At the PET-OMat-S (machine-learned potential) level, MnFeNiGa [F4̄3m] shows a unit cell volume of 189.8 Å³, a number of formula units Z of 4 and a volume per atom of 11.86 Å³.
At the DFT (r2SCAN) level, CaCu₃Rh₂Ge₂O₁₂ [Pn3̄] shows a unit cell volume (Z = 2) of 389.6 Å³.
At the DFT (r2SCAN) level, Na₃CuCl₄ [Pmn2₁] shows a cell volume (16 atoms) of 421.8 Å³ and a volume per atom of 26.36 Å³.
At the r²SCAN+rVV10 level, hafnium nitride iodide [R3̄m] shows a volume of the conventional unit cell (hexagonal axes, Z = 6) of 371.3 Å³.